Calculated properties

monoclinic tantalum zinc aluminum silicide Ta₂Zn₃Al₁₄Si (#12) by DFT-r2SCAN => unit-cell volume 627.6 Å³, number of atoms in the cell 40
cubic titanium aluminum indium carbide Ti₆AlInC₂ (#225) by PET-MAD-S 1.6 (machine-learned potential) => unit-cell volume 592.0 Å³, number of formula units Z 4
WC-type HfS by optB88-vdW => unit-cell volume 34.55 Å³, number of formula units Z 1, volume per atom 17.27 Å³
boron subarsenide (B₆As) by PET-OMat-S+D3(BJ) (machine-learned potential) => unit-cell volume (hexagonal axes, Z = 6) 381.6 Å³, volume per atom 9.085 Å³
orthorhombic Mg₃Au₂In intermetallic (#26) by DFT-r2SCAN => unit-cell volume 235.2 Å³, number of atoms in the cell 12
hexagonal lithium titanium boride LiTiB₄ (#191) by DFT-r2SCAN => unit-cell volume (6 atoms) 53.34 Å³
cubic Ta₂MnRu intermetallic (#225) by DFT-r2SCAN => unit-cell volume 239.1 Å³, number of atoms in the cell 16
monoclinic NaHS (#11) by vdW-DF3-opt1 => unit-cell volume (6 atoms) 99.05 Å³
NiAlPb (F-43m) by DFT-HSE06 => unit-cell volume 218.9 Å³, number of formula units Z 4
tetragonal K₂TiOF₄ (#99) by DFT-HSE06 => unit-cell volume 139.0 Å³, number of atoms in the cell 8, volume per atom 17.38 Å³
CsRbLa2O4 (P-6m2) by OFR2 => unit-cell volume 159.1 Å³, number of atoms in the cell 8
monoclinic Cs₂UB₂O₇ (#15) by DFT-r2SCAN => unit-cell volume (Z = 4) 841.9 Å³, volume per atom 17.54 Å³
monoclinic Si₃C (#12) by PET-OMat-S (machine-learned potential) => unit-cell volume (16 atoms) 241.8 Å³, volume per atom 15.11 Å³
rhombohedral BaPt₂Cd intermetallic (#166) by PET-OMat-S (machine-learned potential) => unit-cell volume (hexagonal axes) 321.4 Å³, number of formula units Z 3
SrMg5 (F-43m) by DFT (LDA) => unit-cell volume 614.6 Å³, number of atoms in the cell 24
cubic Ag2O (Pn-3m) by CHGNet 0.3.0 (machine-learned potential) => unit-cell volume 114.6 Å³, number of atoms in the cell 6, volume per atom 19.10 Å³
monoclinic lithium cobalt sulfide LiCoS₄ (#14) by DFT-r2SCAN => unit-cell volume (Z = 2) 189.5 Å³
rhombohedral Zr₂CrFe₃ intermetallic (#166) by SOGGA (remark: not the ground state) => unit-cell volume (hexagonal axes) 244.1 Å³, number of atoms in the cell 18
BiTeIO6 (P21) by r²SCAN+rVV10 => unit-cell volume (18 atoms) 265.5 Å³, volume per atom 14.75 Å³
monoclinic cobalt indium silicide CoInSi (#11) by DFT-r2SCAN => unit-cell volume (6 atoms) 92.17 Å³
monoclinic K₄AgTeS₂ (#5) by DFT-r2SCAN => unit-cell volume 1145 Å³, number of formula units Z 4
cubic Mo (#229) by DFT-PBE => unit-cell volume (2 atoms) 31.48 Å³
YMoN3 (Cmcm) by mBEEF => unit-cell volume 272.2 Å³, number of atoms in the cell 20
monoclinic V₆C₅ (#12) by DFT-r2SCAN => unit-cell volume (22 atoms) 213.3 Å³